compound	symmetry	functional	result
hexagonal La₃MnFeS₇	P6₃	DFT-r2SCAN	G 29.2 GPa; elastic modulus 75.4 GPa; Poisson's ratio σ 0.29; mass density 4.55 g/cm^3; B 59.3 GPa; universal anisotropy index A^U 0.52
SbAs3S4F6	Pbcm	r²SCAN+rVV10	G 6 GPa; elastic modulus 15 GPa
Y4CoCu3	Pmm2	DFT-r2SCAN	G 22.1 GPa; elastic modulus 59.9 GPa; Poisson's ratio σ 0.36; mass density 5.92 g/cm^3; B 68.4 GPa; universal anisotropy index A^U 0.43
hexagonal Zr₆RhSb₂	P-62m	DFT-r2SCAN	G 67.5 GPa; elastic modulus 171 GPa; Poisson's ratio σ 0.27; mass density 7.58 g/cm^3; B 123 GPa; universal anisotropy index A^U 0.08
orthorhombic ReFeP	Pnma	DFT-r2SCAN	G 176 GPa; elastic modulus 444 GPa; Poisson's ratio σ 0.26; mass density 13 g/cm^3; B 311 GPa; universal anisotropy index A^U 0.12
trigonal ZrNb₃Ga₂C₂	P3m1	DFT-r2SCAN	G 108 GPa; elastic modulus 268 GPa; Poisson's ratio σ 0.25; mass density 7.38 g/cm^3; B 175 GPa; universal anisotropy index A^U 0.12
monoclinic Ti₈C₄N₃	C2/m	DFT-r2SCAN	G 181 GPa; elastic modulus 438 GPa
trigonal Hf₂V	P-3m1	r²SCAN+D4	G 45 GPa; elastic modulus 118 GPa
hexagonal Ta₄GaC₃	P6₃/mmc	DFT-r2SCAN	G 158 GPa; elastic modulus 393 GPa; Poisson's ratio σ 0.24; mass density 13.6 g/cm^3; B 253 GPa; universal anisotropy index A^U 0.11
orthorhombic Pd₃Au₅	Cmmm	DFT-r2SCAN	G 33.1 GPa; elastic modulus 93.0 GPa; Poisson's ratio σ 0.41; mass density 16.4 g/cm^3; B 165 GPa; universal anisotropy index A^U 1.9
orthorhombic AgAsSe	Pnma	DFT-r2SCAN	G 10 GPa; elastic modulus 29 GPa
Ti2InN	P63/mmc	DFT-r2SCAN	G 97 GPa; elastic modulus 239 GPa